Calculated properties

Y2O3(110)/PbSe(110) heterostructure / r²SCAN+rVV10 with HSE06 band edges / ΔEv (film relative to the substrate): -2.44 eV / ΔEc (film relative to the substrate): 2.93 eV
Fm-3m CaS(100) on Pm-3m ScF3(100) / r²SCAN+rVV10 with HSE06 band edges / ΔEv (film relative to the substrate): 4.51 eV / ΔEc (film relative to the substrate): -0.886 eV
hexagonal GaN(10-10)/Sb2TeSe2(0001) heterostructure / r²SCAN+rVV10 with HSE06 band edges / ΔEv (film relative to the substrate): -1.15 eV / ΔEc (film relative to the substrate): 1.55 eV
R-3m Sb2Te3(0001) on R3m MoS2(0001) / r²SCAN+rVV10 with HSE06 band edges / ΔEv (film relative to the substrate): 0.826 eV / ΔEc (film relative to the substrate): -0.373 eV
Fm-3m Cs2ZrCl6(100) on Fm-3m Cs2TeCl6(100), fit 3 / r²SCAN+rVV10 with HSE06 band edges / ΔEv (film relative to the substrate): -1.17 eV / ΔEc (film relative to the substrate): 0.568 eV
CaGa4O7(110)/NaLuS2(10-14) heterostructure / r²SCAN+rVV10 with HSE06 band edges / ΔEv (film relative to the substrate): -1.83 eV / ΔEc (film relative to the substrate): -0.597 eV
LaOCl(001)/WSe2(0001) heterostructure / r²SCAN+rVV10 with HSE06 band edges / ΔEv (film relative to the substrate): -2.93 eV / ΔEc (film relative to the substrate): 1.26 eV
CaF2(110)/KCl(110) heterostructure / r²SCAN+rVV10 with HSE06 band edges / ΔEv (film relative to the substrate): -2.16 eV / ΔEc (film relative to the substrate): 0.740 eV
Pnma Sr2Ge(001) on R-3m Ba2NF(10-14) / r²SCAN+rVV10 with HSE06 band edges / ΔEv (film relative to the substrate): 1.44 eV / ΔEc (film relative to the substrate): 0.39 eV
tetragonal HfO2(001)/Ca2ZnN2(001) heterostructure / r²SCAN+rVV10 with HSE06 band edges / ΔEv (film relative to the substrate): -5.35 eV / ΔEc (film relative to the substrate): -0.646 eV
ferroelectric orthorhombic HfO2(110)/Sc2O3(110) heterostructure / r²SCAN+rVV10 with HSE06 band edges / ΔEv (film relative to the substrate): 0.35 eV / ΔEc (film relative to the substrate): 0.70 eV
SrCaSi(001)/Bi2Se3O10(100) heterostructure / r²SCAN+rVV10 with HSE06 band edges / ΔEv (film relative to the substrate): 4.23 eV
trigonal La2O3(01-11)/BiGaO3(001) heterostructure / r²SCAN+rVV10 with HSE06 band edges / ΔEv (film relative to the substrate): -0.547 eV / ΔEc (film relative to the substrate): 1.79 eV
Bi2GeO5(100)/trigonal Si3N4(10-10) heterostructure / r²SCAN+rVV10 with HSE06 band edges / ΔEv (film relative to the substrate): -0.82 eV
C2/c BiVO4(010) on P21 HfZrO4(001) [ferroelectric hafnia (100)] / r²SCAN+rVV10 with HSE06 band edges / ΔEv (film relative to the substrate): 0.655 eV / ΔEc (film relative to the substrate): -1.93 eV
MgF2(110)/InSb(110) heterostructure / r²SCAN+rVV10 with HSE06 band edges / ΔEv (film relative to the substrate): -6.32 eV